Computed values

cubic Ru2ZrIn in Fm-3m, cubic by r2SCAN → density 10.10 g cm⁻³, cohesive energy 5.62 eV atom⁻¹, DOS(EF) 0.98 per eV per atom
orthorhombic LaTh2FeSb6 in C222, orthorhombic by r2SCAN → density 8.11 g cm⁻³, cohesive energy 4.40 eV atom⁻¹, DOS(EF) 0.331 per eV per atom
triclinic BaAg4S3 in P1, triclinic by r2SCAN+rVV10 → density 6.23 g cm⁻³, cohesive energy 3.68 eV atom⁻¹
monoclinic LiV2O5F in Cm, monoclinic by r2SCAN+rVV10 → density 3.56 g cm⁻³, energy relative to the most stable decomposition products 27 meV atom⁻¹, cohesive energy 5.59 eV atom⁻¹
monoclinic LiCoO2 in C2/m, monoclinic by r2SCAN → density 5.12 g cm⁻³, energy relative to the most stable decomposition products 39 meV atom⁻¹, cohesive energy 4.71 eV atom⁻¹; vs measured: LiCoO2 (layered rhombohedral, R-3m): density 5.05 g/cm³
triclinic HgGaF4 in P-1, triclinic by r2SCAN → density 6.15 g cm⁻³, energy relative to the most stable decomposition products 16 meV atom⁻¹, cohesive energy 3.51 eV atom⁻¹
rhombohedral Sr3ZnS4 in R3m, rhombohedral by r2SCAN+rVV10 → density 3.68 g cm⁻³, energy relative to the most stable decomposition products 135 meV atom⁻¹, cohesive energy 4.45 eV atom⁻¹
triclinic Fe(OH)2F in P1, triclinic by r2SCAN → density 3.40 g cm⁻³, energy relative to the most stable decomposition products 18 meV atom⁻¹, cohesive energy 4.21 eV atom⁻¹